First-principles data

[r²SCAN] Al6(BO3)5F3 in P63/m: ωLO,max = 1446 cm⁻¹